DFT results

1. BaScCo4P4 in P4/mmm, (001) surface, ending in half a plane of Ba over P: DFT-r2SCAN surface energy 0.8 J m⁻²
2. monoclinic La4CuO7(010) in C2/m, terminated by La4CuO7 over La4CuO7: DFT-r2SCAN surface energy 1.1 J m⁻²
3. monoclinic ScBN2(001) in C2/m, film thickness 4.9 Å: DFT-PBEsol surface energy 0.5 J m⁻²
4. monoclinic SrRhPdBi2(010) in P2_1/m, terminated by SrRhPdBi2 over SrRhPdBi2: r2SCAN+rVV10 surface energy 0.8 J m⁻²
5. orthorhombic Mg2InPN4(230) in Pmn2_1, terminated by MgIn (out of Mg4In2P2N4) over N, N, Mg3InP2N4 (out of Mg4In2P2N4) and N: DFT-r2SCAN surface energy 1.6 J m⁻²
6. tetragonal ordered MgTe0.25Se0.5S0.25(110) in I-42m: DFT-r2SCAN surface energy 0.5 J m⁻²
7. orthorhombic Hf3Be2C4(110) in Pnnm: DFT-r2SCAN surface energy 2.1 J m⁻²
8. monoclinic Li2HgAl2S5(301) in C2: DFT-r2SCAN surface energy 0.6 J m⁻²
9. tetragonal Pt3In(100) in I4/mmm, film thickness 6.1 Å: DFT (LDA) surface energy 2.0 J m⁻²
10. BaTlSb in P63mc, (10-10) surface, 8.4 Å film: DFT-r2SCAN (remark: doubtful: it includes the strain energy of another functional's geometry) surface energy 0.7 J m⁻²
11. Nb2RhB2 in P4/mnc, (310) surface: DFT-r2SCAN surface energy 2.8 J m⁻²
12. tetragonal W2B (ditungsten boride) in I4/mcm, (101) slab: DFT-r2SCAN surface energy 3.5 J m⁻²
13. Ga7AlO12 in P-1, (001) surface, ending in O over 2 Ga, O and 2 O: DFT-r2SCAN surface energy 1.7 J m⁻²
14. orthorhombic GdNiAl2(010) in Cmcm, terminated by Gd over 2 Al: DFT-r2SCAN surface energy 1.3 J m⁻²
15. tetragonal HoFe2Ge2(101) in I4/mmm, terminated by a half layer of Ho over Fe: DFT-r2SCAN surface energy 1.7 J m⁻²
16. monoclinic Ga2AlP3(100) in C2, film thickness 17.3 Å: DFT-r2SCAN surface energy 1.0 J m⁻²